First-principles data

HSE predicts that RbTaO<sub>3</sub> (space group No. 160) has a total magnetic moment per formula unit of 0.00 μB. r2SCAN+rVV10 gives FeTa<sub>2</sub>O<sub>6</sub> (space group No. 136) a total magnetic moment per formula unit of 0.00 μB. r²SCAN predicts that Mn<sub>2</sub>Ru<sub>4</sub>GaGe (space group No. 166) has a total magnetic moment per formula unit of 0.00 μB. HSE06+D3 gives MgSiO<sub>2</sub>(OH)<sub>2</sub> (space group No. 14) a total magnetic moment per formula unit of 0.00 μB. r²SCAN predicts that Ba<sub>3</sub>CdN (space group No. 63) has a total magnetic moment per formula unit of 0.00 μB. mBEEF predicts that MnFe<sub>3</sub>Co (space group No. 44) (remark: another spin order may be lower) has a total magnetic moment per formula unit of 12.29 μB. r²SCAN gives BaHfW<sub>2</sub>O<sub>6</sub> (space group No. 38) a total magnetic moment per formula unit of 0.00 μB. r²SCAN gives Li3Mn3RhS8 (space group R-3m) a total magnetic moment per formula unit of 3.48 μB. PBE+U gives Ba<sub>3</sub>CdV<sub>2</sub>O<sub>9</sub> (space group No. 164) a total magnetic moment per formula unit of 0.00 μB. HSE gives Pt<sub>2</sub>SeS (space group No. 115) a total magnetic moment per formula unit of 0.00 μB. r2SCAN+rVV10 predicts that PrPt (space group No. 62) (remark: 4f moments left out) has a total magnetic moment per formula unit of 0.00 μB. r²SCAN gives CsPrO<sub>2</sub> (space group No. 194) (remark: 4f moments left out) a total magnetic moment per formula unit of 0.00 μB. r²SCAN predicts that Li<sub>2</sub>CO<sub>3</sub> (space group No. 20) has a total magnetic moment per formula unit of 0.00 μB. r²SCAN predicts that Ba<sub>2</sub>Nb<sub>4</sub>O<sub>7</sub> (space group No. 139) has a total magnetic moment per formula unit of 0.00 μB. r2SCAN+rVV10 predicts that LiIn<sub>3</sub>GaP<sub>3</sub>TeS (space group No. 3) has a total magnetic moment per formula unit of 0.00 μB. r²SCAN predicts that Pt<sub>2</sub>InBi (space group No. 187) has a total magnetic moment per formula unit of 0.00 μB. HISS gives MnRhNiAl (space group No. 47) (remark: doubtful: it relaxed to a cell whose proportions differ from the given one's by over 8%; another spin order may be lower) a total magnetic moment per formula unit of 5.14 μB. GGA-PBEsol gives Mn4FeGa (space group C2/m) a total magnetic moment per formula unit of 0.00 μB. r²SCAN gives LiYSiO<sub>4</sub> (space group No. 63) a total magnetic moment per formula unit of 0.00 μB. r²SCAN gives Ni2C (space group P-3m1) (remark: the magnetic order is undecided) a total magnetic moment per formula unit of 1.48 μB. r²SCAN gives Rb2NaScF6 (space group Fm-3m) a total magnetic moment per formula unit of 0.00 μB. r²SCAN gives Ga<sub>3</sub>TeS<sub>3</sub> (space group No. 217) a total magnetic moment per formula unit of 0.00 μB. r2SCAN+rVV10 predicts that KSc<sub>24</sub>Te<sub>27</sub> (space group No. 12) has a total magnetic moment per formula unit of 0.00 μB. r²SCAN predicts that ThCo3Cu2 (space group R3m) has a total magnetic moment per formula unit of 0.00 μB. r²SCAN predicts that Rb<sub>2</sub>BaTe<sub>2</sub>O<sub>8</sub> (space group No. 166) has a total magnetic moment per formula unit of 0.00 μB. GGA-PBEsol predicts that MnFeNi<sub>2</sub>P<sub>2</sub> (space group No. 31) (remark: another spin order may be lower) has a total magnetic moment per formula unit of 3.09 μB. r²SCAN gives CsRbZrF6 (space group F-43m) a total magnetic moment per formula unit of 0.00 μB. r²SCAN predicts that ScMo<sub>2</sub>B<sub>4</sub> (space group No. 71) has a total magnetic moment per formula unit of 0.00 μB. r²SCAN predicts that CaPd<sub>2</sub>Ga (space group No. 225) has a total magnetic moment per formula unit of 0.00 μB. LAK predicts that RhCo3 (space group R-3m) (remark: another spin order may be lower) has a total magnetic moment per formula unit of 6.47 μB. HSE predicts that Cs<sub>2</sub>CrClBr<sub>5</sub> (space group No. 107) (remark: another spin order may be lower) has a total magnetic moment per formula unit of 2.01 μB. r²SCAN gives RuIr<sub>8</sub>As<sub>23</sub> (space group No. 6) a total magnetic moment per formula unit of 0.00 μB.